First-principles data

Calculations on CdHg2ZnTe4 [I-4] (-0.8% biaxial strain in the (001) plane) with HSE06 yield a strain normal to the (001) plane of 0.996 %.
With r²SCAN, we obtain for Al2(AsO4)(OH)3 [C2/m] an energy above hull of 0.0 meV/atom, a cohesive energy of 4.87 eV/atom and a density of 3.05 g/cm³.
With r2SCAN+rVV10, we obtain for RbNa₂VS₄ (rubidium sodium vanadium sulfide) [I-42m] a volume of 26 Å³/atom.
Calculations on BiCd₄O(BO₃)₃ [Cm] with r²SCAN (remark: signs depend on the cell's orientation) yield a second-harmonic coefficient (d12) of 2.72 pm/V, a second-harmonic coefficient (d11) of -2.66 pm/V, a second-harmonic coefficient (d31) of -2.42 pm/V, a second-harmonic coefficient (d32) of 2.13 pm/V, a second-harmonic coefficient (d33) of -0.17 pm/V and a second-harmonic coefficient (d13) of -0.13 pm/V.
Calculations on intermetallic Au₂CuPd₂Sn [R3m] with PET-MAD-S 1.6 (machine-learned potential) yield a lowest optical phonon at the zone centre (negative if imaginary) of 54.69 cm⁻¹.
With r²SCAN, we obtain for BaSrPdAg [F-43m] a plasma frequency of 4.09 eV, a rms Fermi velocity of 5.74 ×10⁵ m/s and a resistivity times mean free path of 17.9 ×10⁻¹⁶ Ω m².
With r²SCAN, we obtain for intermetallic CaLa₂Ni₂Pt₇ [R-3m] a field gradient Vzz (Ni) of 1.92 ×10²¹ V/m², a field gradient's asymmetry (Ni) of 0.00, a quadrupole coupling size (Ni) of 7.53 MHz and a highest NQR line (Ni) of 3.76 MHz.
With r2SCAN+U, at the ground state's structure, we obtain for Ba₂YAlO₅ (barium yttrium aluminum oxide) [P2₁/m] an estimated depth of Ce³⁺'s 5d level below the conduction band of -0.14 eV.
With r²SCAN, we obtain for intermetallic La₃MgNi₈ [R3m] a plasma frequency of 2.01 eV, a rms Fermi velocity of 2.15 ×10⁵ m/s, a resistivity times mean free path of 28.1 ×10⁻¹⁶ Ω m², a lowest plasma frequency of 1.44 eV, a highest plasma frequency of 2.24 eV and a resistivity times mean free path along best axis of 22.6 ×10⁻¹⁶ Ω m².
Calculations on BeAg₂GeS₄ [I-42m] with SCAN (remark: doubtful: it includes the strain energy of another functional's geometry) yield an energy of formation of -0.5 eV/atom.
Calculations on AuTe₂I [Pmma] with r2SCAN+SOC (remark: The undoped crystal's own electrons and holes change the coefficient by 10 μV/K or more up to 10²⁰ per cm³ at 300 K, up to 10²⁰ at 600 K and up to 10²⁰ at 900 K, and the second set's often at heavier doping and lower temperature too. Those values hang on the overlap, and on giving electrons and holes the same relaxation time. r2SCAN can close a real gap. HSE06 gives these bands no gap) yield a undoped Seebeck coefficient (a, 300 K) of -45 μV/K, a undoped Seebeck coefficient (a, 600 K) of -66 μV/K, a undoped Seebeck coefficient (a, 900 K) of -49 μV/K, a undoped Seebeck coefficient (b, 300 K) of 27 μV/K, a undoped Seebeck coefficient (b, 600 K) of 46 μV/K and a undoped Seebeck coefficient (b, 900 K) of 56 μV/K.
With r²SCAN, we obtain for LiH3As2O7 [C2/m] an energy of formation of -1.4 eV/atom.
With r2SCAN+SOC, we obtain for distrontium titanate (Sr₂TiO₄) [P2₁/c] a valence spin splitting of 0.00 meV, a valence spin splitting coefficient α of 0.00 eV Å, a conduction spin splitting of 0.00 meV and a conduction spin splitting coefficient α of 0.00 eV Å.
Calculations on Ba₂SrCaSe₄ (barium strontium calcium selenide) [P2/m] with r2SCAN+rVV10 shifted to the HSE06 gap yield a refractive index at long wavelengths of 2.21, an electronic permittivity of 4.90, a refractive index at 589 nm of 2.34, a birefringence at long wavelengths of 0.008, a birefringence at 589 nm of 0.014 and a Abbe number of 12.
Calculations on CaV₂O(PO₄)₂ [Pnma] with r2SCAN+U yield a gap slope with pressure of 6.9 meV/GPa, a calculated gap slope with log volume of -0.62 eV, a calculated least direct gap slope with log volume of -0.62 eV, a log moment slope with log volume of 0.08 and a hydrostatic bulk modulus of 90.3 GPa.
Calculations on layered LiRhO₂ with r2SCAN+SOC yield a undoped carriers of each sign (900 K) of 1.8e+16 per cm³.
Calculations on alpha-manganese(II) orthogermanate(110) surface (outermost layer 2 O, subsurface GeO, from the bulk band edges) with HSE06 yield a surface electron affinity of 3.5 eV.
With r2SCAN with HSE06 band edges, we obtain for an yttrium vacancy defect (Vac_Y) in YIn₃S₆ (yttrium indium sulfide) [P2₁/m] (remark: further charges may be stable) a transition level above valence band (+1/-1) of 0.89 eV, a transition level below conduction band (+1/-1) of 1.09 eV, a transition level above valence band (-1/-3) of 1.31 eV and a transition level below conduction band (-1/-3) of 0.66 eV.
Calculations on Mg₂VRh₅B₂ (magnesium vanadium rhodium boride) [P4/mbm] with r2SCAN, at 300 K with vibrations yield a volume at 300 K with vibrations by r2SCAN of 12.83 Å³ per atom.
Calculations on holes in Hf2O(PO4)2 [Cmce] with r2SCAN+SOC yield a highest power factor over relaxation time (300 K) of 8.9 ×10¹⁰ W/(m K² s), a highest power factor over relaxation time (600 K) of 16 ×10¹⁰ W/(m K² s) and a highest power factor over relaxation time (900 K) of 20 ×10¹⁰ W/(m K² s).
With PBE0, we obtain for Pb8Ge7WF48 [P-1] a calculated least direct gap of 3.05 eV, a density of 5.20 g/cm³ and an energy above competing phases of 1 meV/atom.
Calculations on CaMgF₄ (calcium magnesium fluoride) [Cmc2₁] with r2SCAN shifted to the HSE06 gap yield a refractive index at long wavelengths of 1.42, an electronic permittivity of 2.02, a refractive index at 589 nm of 1.43, a birefringence at long wavelengths of 0.019, a birefringence at 589 nm of 0.019 and a Abbe number of 110.
Calculations on hexagonal niobium diboride with r²SCAN yield a mean linear thermal expansion (1000 K) of 8.8 ppm/K and a mean linear thermal expansion (1300 K) of 9.0 ppm/K.
Calculations on BaCa₂SbP [P4mm] (at a temperature of 300 K) with r2SCAN+rVV10 yield a frequency below which heat is carried in 100 nm grains (50%) of 62 cm-1 and a frequency below which heat is carried in 100 nm grains (90%) of 260 cm-1.
Calculations on C₇Cl₅N [Pc] with HSE06+BSE yield a binding energy of the lowest direct exciton of 1.585 eV and an energy of the lowest bright exciton of 2.690 eV.
With r²SCAN, we obtain for intermetallic Fe₃Pd₈(010) surface [Cmmm] a surface energy of 1.8 J/m2.
With r²SCAN, we obtain for KNpO4 [P21/c] a distance to the next valence band of 0.01 eV.
With r²SCAN, we obtain for La substituting for W in WO3 [P4/nmm] (1 in 8) (remark: doubtful) a net spin moment of the cell of 1 μB and a largest spin moment on one atom of 0.923 μB.
Calculations on intermetallic BaPdCuSn₂ [P4/nmm] with r²SCAN yield a states at the Fermi level per eV per atom of its element (Ba 5d) of 0.56, a states at the Fermi level per eV per atom of its element (Pd 4d) of 0.26, a states at the Fermi level per eV per atom of its element (Cu 3d) of 0.13, a states at the Fermi level per eV per atom of its element (Sn 5s) of 0.048 and a states at the Fermi level per eV per atom of its element (Sn 5p) of 0.62.
Calculations on In₂HfI₆ (indium hafnium iodide) [R-3] with r2SCAN+rVV10 shifted to the HSE06 gap yield a refractive index at 589 nm (across c) of 2.94 and a refractive index at 589 nm (along c) of 2.52.
With HSE06, we obtain for a complex of arsenic on the silicon site and phosphorus on the silicon site (As_Si–P_Si) in zincblende SiGe (ordered arrangement of the alloy atoms) (remark: As_Si–P_Si(+1) can rearrange into a lower defect; As_Si–P_Si can rearrange into a lower defect; P_Si(+1) can rearrange into a lower defect) a binding energy (positive if they attract) (Fermi level at the conduction band's bottom) of -0.09 eV and a binding energy (positive if they attract) (between neutral defects) of -0.09 eV.
With PBEsol, we obtain for potassium fluoride (KF) [Fm-3m] (biaxially strained by +0.8% in the (111) plane) a lowest optical phonon at the zone centre (negative if imaginary) of 177.9 cm⁻¹.